Simulation summary

Crystal, Space group, Method, Remark, Result
cubic Ba2CaTeO6, Fm-3m, "r2SCAN, harmonic", -, r2SCAN first phonon gap ω_top/ω_bottom (no gap = 1) 1.32; zero-point energy (r2SCAN) 57.7 meV/atom; phonon entropy at 298 K calculated with r2SCAN 242 J/(mol K)
trigonal ordered AgGa0.5Al0.5O2, P-3m1, "r2SCAN, harmonic", -, r2SCAN first phonon gap ω_top/ω_bottom (no gap = 1) 1; zero-point energy (r2SCAN) 66.2 meV/atom; phonon entropy at 298 K calculated with r2SCAN 79.2 J/(mol K)
TaRh3, P63/mmc, PBEsol+DMFT, -, Sommerfeld parameter γ 6.736 mJ/(mol K²)
monoclinic TiSb3P, Pm, PBEsol+DMFT, -, Sommerfeld parameter γ 8.830 mJ/(mol K²)
DyPtBi, F-43m, r²SCAN, -, isochoric heat capacity CV at T = 50 K 39.0 J/(mol K); isochoric heat capacity CV at T = 100 K 62.1 J/(mol K); isochoric heat capacity CV at T = 200 K 71.4 J/(mol K); isochoric heat capacity CV at T = 298 K 73.2 J/(mol K); isochoric heat capacity CV at T = 600 K 74.4 J/(mol K); isochoric heat capacity CV at T = 1000 K 74.7 J/(mol K)
monoclinic Y2Al2Sn3, C2/m, "r2SCAN, quasi-harmonic to first order, at constant pressure, with the electrons' part, if any", -, Cp(300 K) from r2SCAN 171.5 J/(mol K)
cubic RhGe2, Fm-3m, PBEsol+DMFT, -, Sommerfeld parameter γ 2.967 mJ/(mol K²)
monoclinic SrNbF7, P21/m, r²SCAN, -, phonon entropy Sph(50 K) 20.7 J/(mol K); phonon entropy Sph(100 K) 66.6 J/(mol K); phonon entropy Sph(200 K) 152.1 J/(mol K); phonon entropy Sph(298 K) 220.5 J/(mol K); phonon entropy Sph(600 K) 360.9 J/(mol K); phonon entropy Sph(1000 K) 471.6 J/(mol K)
amorphous Al61La25Zr14 oxide, -, r2SCAN+rVV10, a learned potential made the glass, phonon entropy at room temperature 2.10 k_B per atom; zero-point vibrational energy 77.3 meV/atom
PtAl with 2/12 substitution of Al atoms by Ga, -, r²SCAN, -, ΔV/V on formation from the elements -8.23 %; formation energy (E_form) -1.04 eV/atom; ΔE vs. competing phases 0.00016 eV/atom
MgVBr6, R-3, PBEsol+DMFT, -, Sommerfeld parameter γ 71.952 mJ/(mol K²)
monoclinic K2B2Se7, C2/c, r2SCAN+rVV10, -, phonon entropy Sph(50 K) 60 J/(mol K); phonon entropy Sph(100 K) 150 J/(mol K); phonon entropy Sph(200 K) 283 J/(mol K); phonon entropy Sph(298 K) 374 J/(mol K); phonon entropy Sph(600 K) 552 J/(mol K); phonon entropy Sph(1000 K) 689 J/(mol K)
rhombohedral Y4Rh2Ga, R-3m, r²SCAN, -, distance to the convex hull 85 meV/atom; E_coh 4.99 eV atom⁻¹; DOS at EF 0.56 per eV per atom; band value of the electronic specific heat coefficient 9.24 mJ/(mol K²); density ρ 6.42 g/cm3
Y2P4O13, C2221, r²SCAN, -, isochoric heat capacity CV at T = 50 K 51 J/(mol K); isochoric heat capacity CV at T = 100 K 129 J/(mol K); isochoric heat capacity CV at T = 200 K 236 J/(mol K); isochoric heat capacity CV at T = 298 K 302 J/(mol K); isochoric heat capacity CV at T = 600 K 403 J/(mol K); isochoric heat capacity CV at T = 1000 K 445 J/(mol K)
hexagonal LaAgAu, P-6m2, r²SCAN, -, distance to the convex hull 20 meV/atom; E_coh 4.02 eV atom⁻¹; DOS at EF 0.73 per eV per atom; band value of the electronic specific heat coefficient 5.19 mJ/(mol K²); density ρ 10.03 g/cm3; formation enthalpy with spin-orbit coupling -0.627 eV atom⁻¹
orthorhombic ordered Ta0.5Nb0.5Pd2, Pmmm, r²SCAN, -, distance to the convex hull 1 meV/atom; E_coh 5.58 eV atom⁻¹; DOS at EF 0.58 per eV per atom; band value of the electronic specific heat coefficient 4.14 mJ/(mol K²); density ρ 12.44 g/cm3; formation enthalpy with spin-orbit coupling -0.444 eV atom⁻¹